Hf$_3$S$_5$ (hafnium sulfide) in I4$_1$/a by r2SCAN+rVV10 → volume 20.5 Å3/atom
ordered In$_{0.2}$Al$_{0.8}$P in I$\bar{4}$ by PBEsol → harmonic average of the effective mass of holes over crystal directions 0.319 m_0, Hill shear modulus 42.86 GPa, modulus of elasticity (Hill average) 109.6 GPa, single-crystal elastic constant C11 130.7 GPa, single-crystal elastic constant C12 53.60 GPa
CaW(PO4)2 in C2/m by r2SCAN+U → largest sphere-integrated spin magnetic moment 0.92 μ_B
CrCo3 in Pm-3m by r2SCAN → E$_{form}$ 0.20 eV/atom
SrSc$_2$F$_8$ (strontium scandium fluoride) in C2/m by r2SCAN → vibrational contribution to the free energy at 50 K 53 meV/atom, vibrational contribution to the free energy at 100 K 51 meV/atom, vibrational contribution to the free energy at 200 K 41 meV/atom, vibrational contribution to the free energy at 298 K 23 meV/atom, vibrational contribution to the free energy at 600 K -73 meV/atom, vibrational contribution to the free energy at 1000 K -258 meV/atom
ZnSiTeO$_6$ in P$\bar{3}$1c by r2SCAN → electric field gradient (EFG) V$_{zz}$ at tellurium nuclei 4.97 ×10²¹ V/m², (V$_{xx}$ − V$_{yy}$)/V$_{zz}$ at the Te site 0.00, electric field gradient (EFG) V$_{zz}$ at oxygen nuclei -11.1 ×10²¹ V/m², (V$_{xx}$ − V$_{yy}$)/V$_{zz}$ at the O site 0.74, unsigned quadrupole coupling constant (QCC) of O 6.90 MHz, highest ν$_{NQR}$(O) 1.90 MHz
WSeS in P-6m2 by r2SCAN+rVV10 → mean on-site interatomic force constant (IFC) for W 407 N/m, mean on-site interatomic force constant (IFC) for Se 216 N/m, mean on-site interatomic force constant (IFC) for S 215 N/m
SnIr$_2$S$_5$ (tin iridium sulfide) in P2/m by r2SCAN+rVV10 shifted to the HSE06 gap → long-wavelength limit of the optical refractive index n$_∞$ 3.21, high-frequency relative permittivity 10.3, optical constant n at 589 nm 3.69, long-wavelength birefringence 0.052, optical anisotropy Δn (589 nm) 0.062, direct optical absorption onset E$_{onset}$ at 1 μm⁻¹ 1.92 eV
Bi$_2$ZnFe$_2$O$_8$(OH)$_2$ in P2$_1$/c by PBEsol+DMFT at 600 K with no U on the anions, paramagnetic, from the conductivity under 0.5 eV (remark: as a metal, which may be false) → plasma energy ħω_p from σ$_1$(ω) below 0.5 eV in dynamical mean-field theory 1.05 eV
C4H10BN3 in P21/c by r2SCAN+rVV10 → hull distance 319 meV/atom, cohesive energy 4.23 eV/atom, ρ 1.22 g/cm³
film of PtZn on CdS (0001) by r2SCAN with HSE06 band edges (remark: this method failed its lab check) → E$_c$ − E$_F$ at the interface 0.31 eV, E$_F$ − E$_v$ at the interface 1.86 eV
Pd-Cu-Al compound PdCu$_2$Al in F$\bar{4}$3m by EAM (force field) (remark: without LO-TO splitting) → top zone-centre optical mode 252 cm⁻¹